DFT results

| Crystal | Space group | Case | Theory | Median heat-carrier MFP [nm] | Median group velocity of heat-carrying phonons [km s⁻¹] | Median relaxation time of heat-carrying phonons [ps] |
|---|---|---|---|---|---|---|
| In2GaVO6 | R3, #146 | at 300 K | r2SCAN+U | 39 | 3.2 | 11 |
| Ba5Ti2N6 | P-1, #2 | at 600 K | DFT-r2SCAN | 5.8 | 2.0 | 2.6 |
| alpha-Ce2S3 | Pnma | at 600 K | DFT-r2SCAN | 8.6 | 2.4 | 3.5 |
| SrGa2(P2O7)2 | P-1, #2 | at 600 K | DFT-r2SCAN | 3.2 | 2.7 | 1.3 |
| AlCrGeO6 | P42nm, #102 | at 600 K | r2SCAN+U | 20 | 4.9 | 3.3 |
| scandium oxybromide | Pmmn, #59 | at 300 K | r2SCAN+rVV10 | 7.9 | 3.1 | 2.9 |
| NiInCr4Se8 | F-43m, #216 | at 300 K | DFT-r2SCAN | 95 | 2.2 | 32 |
| strontium orthostannate | P42/ncm, #138 | at 300 K | DFT-r2SCAN | 4.9 | 2.7 | 2.6 |
| Pb2TeO5 | C2/c, #15 | at 300 K | DFT-r2SCAN | 3.0 | 1.8 | 2.7 |
| monoclinic chromium triiodide | - | at 300 K | r2SCAN+U+rVV10 | 27 | 1.5 | 17 |
| Ca2SnO2S2 | C2/m, #12 | at 600 K | DFT-r2SCAN | 6.0 | 2.7 | 2.2 |
| CoPtRuO6 | P-31c, #163 | at 300 K | r2SCAN+U | 33 | 2.7 | 11 |
| BaSbF5 | Pbcm | at 300 K | DFT-r2SCAN | 8.7 | 1.7 | 4.6 |
| CaCuP2O7 | P21/c | at 300 K | DFT-r2SCAN | 20 | 3.2 | 5.3 |
| Mo2Te3Se | P-6m2, #187 | at 600 K | r2SCAN+rVV10 | 48 | 2.3 | 18 |
| InGaWO6 | P-31c, #163 | at 600 K | DFT-r2SCAN | 24 | 3.0 | 5.6 |